Simulation summary

We ran r2SCAN+U on the random-alloy phase of Sr₂V₀.₂₅Ir₀.₇₅O₄ [I4/mmm] and found that its mean absolute spin magnetic moment within Ir atomic spheres is 0.30 μB and its mean absolute spin magnetic moment within V atomic spheres is 0.29 μB.

When the random-alloy phase of BaCaCuO₃ [Immm] is calculated with DFT (r2SCAN), the mean absolute spin magnetic moment within Cu atomic spheres is 0.44 μB.